| Crystal | Symmetry | Theory | Average volume per atom [A^3/atom] |
|---|---|---|---|
| C12H16Cl2AgN4O8 | P-1 | r²SCAN+D3(BJ) | 10 |